compound & symmetry & theory & result \\
\hline
Tl8Ge5O14 & R-3c & DFT-r2SCAN & cell volume V (hexagonal axes) 3211 Å³; number of formula units Z 6 \\
CaHF & F-43m, No. 216 & DFT-PBE & conventional cell volume 163.7 Å³; number of atoms in the cell 12; volume per atom 13.64 Å³ \\